DFT results

## Sn3CoFe2 (space group Cmmm, orthorhombic)
r²SCAN results
imaginary dielectric function ε2 (interband only) at 0.5 eV: 56
imaginary dielectric function ε2 (interband only) at 0.75 eV: 38
imaginary dielectric function ε2 (interband only) at 1 eV: 38
imaginary dielectric function ε2 (interband only) at 1.25 eV: 31
imaginary dielectric function ε2 (interband only) at 1.5 eV: 20
imaginary dielectric function ε2 (interband only) at 2 eV: 13